{"compound": "GeAs2Te4", "space_group": "Pnma", "method": "r2SCAN+rVV10", "vibrational entropy (50 K) [J/(mol K)]": 58.1, "vibrational entropy (100 K) [J/(mol K)]": 140.7, "vibrational entropy (200 K) [J/(mol K)]": 248.5, "vibrational entropy (298 K) [J/(mol K)]": 315.7, "vibrational entropy (600 K) [J/(mol K)]": 436.1, "vibrational entropy (1000 K) [J/(mol K)]": 525.0}
{"compound": "Mg2OS", "space_group": "Pmmn", "method": "r²SCAN", "vibrational entropy (50 K) [J/(mol K)]": 2.4, "vibrational entropy (100 K) [J/(mol K)]": 15.2, "vibrational entropy (200 K) [J/(mol K)]": 50.0, "vibrational entropy (298 K) [J/(mol K)]": 79.6, "vibrational entropy (600 K) [J/(mol K)]": 142.0, "vibrational entropy (1000 K) [J/(mol K)]": 191.2}
{"compound": "BaIn2O4", "space_group": "Pnma", "method": "r²SCAN", "vibrational entropy (50 K) [J/(mol K)]": 11.9, "vibrational entropy (100 K) [J/(mol K)]": 44.1, "vibrational entropy (200 K) [J/(mol K)]": 110.6, "vibrational entropy (298 K) [J/(mol K)]": 165.2, "vibrational entropy (600 K) [J/(mol K)]": 275.8, "vibrational entropy (1000 K) [J/(mol K)]": 362.6}
{"compound": "BaCa2Si3O9", "space_group": "P-1", "method": "r²SCAN", "vibrational entropy (50 K) [J/(mol K)]": 18, "vibrational entropy (100 K) [J/(mol K)]": 68, "vibrational entropy (200 K) [J/(mol K)]": 176, "vibrational entropy (298 K) [J/(mol K)]": 267, "vibrational entropy (600 K) [J/(mol K)]": 476, "vibrational entropy (1000 K) [J/(mol K)]": 651}
{"compound": "Cs2NaFeF6", "space_group": "Fm-3m", "method": "r2SCAN+U", "vibrational entropy (50 K) [J/(mol K)]": 33, "vibrational entropy (100 K) [J/(mol K)]": 102, "vibrational entropy (200 K) [J/(mol K)]": 220, "vibrational entropy (298 K) [J/(mol K)]": 306, "vibrational entropy (600 K) [J/(mol K)]": 470, "vibrational entropy (1000 K) [J/(mol K)]": 595}
{"compound": "SrGa2Te2Se2", "space_group": "Cccm", "method": "r2SCAN+rVV10", "vibrational entropy (50 K) [J/(mol K)]": 47.6, "vibrational entropy (100 K) [J/(mol K)]": 119.0, "vibrational entropy (200 K) [J/(mol K)]": 220.5, "vibrational entropy (298 K) [J/(mol K)]": 286.3, "vibrational entropy (600 K) [J/(mol K)]": 405.3, "vibrational entropy (1000 K) [J/(mol K)]": 494.2}
{"compound": "strontium dialuminate (SrAl4O7)", "space_group": "C2/c", "method": "r²SCAN", "vibrational entropy (50 K) [J/(mol K)]": 10, "vibrational entropy (100 K) [J/(mol K)]": 41, "vibrational entropy (200 K) [J/(mol K)]": 116, "vibrational entropy (298 K) [J/(mol K)]": 187, "vibrational entropy (600 K) [J/(mol K)]": 352, "vibrational entropy (1000 K) [J/(mol K)]": 493}
{"compound": "orthorhombic vanadium(III) phosphate (VPO4)", "space_group": "Cmcm", "method": "r2SCAN+U", "vibrational entropy (50 K) [J/(mol K)]": 2.4, "vibrational entropy (100 K) [J/(mol K)]": 13.8, "vibrational entropy (200 K) [J/(mol K)]": 48.0, "vibrational entropy (298 K) [J/(mol K)]": 81.0, "vibrational entropy (600 K) [J/(mol K)]": 160.2, "vibrational entropy (1000 K) [J/(mol K)]": 229.8}
{"compound": "Pt2SnS6", "space_group": "C2/m", "method": "r2SCAN+rVV10", "vibrational entropy (50 K) [J/(mol K)]": 19.8, "vibrational entropy (100 K) [J/(mol K)]": 63.9, "vibrational entropy (200 K) [J/(mol K)]": 158.4, "vibrational entropy (298 K) [J/(mol K)]": 233.1, "vibrational entropy (600 K) [J/(mol K)]": 378.9, "vibrational entropy (1000 K) [J/(mol K)]": 491.4}
{"compound": "olivine magnesium orthogermanate (Mg2GeO4)", "method": "r²SCAN", "vibrational entropy (50 K) [J/(mol K)]": 3.5, "vibrational entropy (100 K) [J/(mol K)]": 18.9, "vibrational entropy (200 K) [J/(mol K)]": 64.4, "vibrational entropy (298 K) [J/(mol K)]": 109.2, "vibrational entropy (600 K) [J/(mol K)]": 210.7, "vibrational entropy (1000 K) [J/(mol K)]": 294.7}
{"compound": "lithium gadolinium tetraphosphate (LiGdP4O12)", "space_group": "C2/c", "method": "r²SCAN", "vibrational entropy (50 K) [J/(mol K)]": 20, "vibrational entropy (100 K) [J/(mol K)]": 70, "vibrational entropy (200 K) [J/(mol K)]": 180, "vibrational entropy (298 K) [J/(mol K)]": 279, "vibrational entropy (600 K) [J/(mol K)]": 513, "vibrational entropy (1000 K) [J/(mol K)]": 718}
{"compound": "Ca3Ga2N4", "space_group": "C2/c", "method": "r²SCAN", "vibrational entropy (50 K) [J/(mol K)]": 9.0, "vibrational entropy (100 K) [J/(mol K)]": 40.5, "vibrational entropy (200 K) [J/(mol K)]": 117.0, "vibrational entropy (298 K) [J/(mol K)]": 182.7, "vibrational entropy (600 K) [J/(mol K)]": 321.3, "vibrational entropy (1000 K) [J/(mol K)]": 432.0}